Computed values

O<sub>3</sub>Sr<sub>2</sub>Zn [P-3m1]
functional: PBEsol
unit-cell volume: 85.09 Å³
number of formula units Z: 1

Cu<sub>2</sub>O<sub>2</sub>Se<sub>2</sub>Sr<sub>2</sub>Zn [I4/mmm]
functional: r2SCAN+D3(BJ)-ATM
unit-cell volume (Z = 2): 298.2 Å³

AsLaOSe<sub>2</sub> [P4/nmm]
functional: r2SCAN+rVV10
unit-cell volume: 221.0 Å³
number of atoms in the cell: 10
volume per atom: 22.10 Å³

wurtz-kesterite Ag<sub>2</sub>S<sub>4</sub>SiZn
functional: r2SCAN+rVV10
unit-cell volume (Z = 2): 328.5 Å³
volume per atom: 20.53 Å³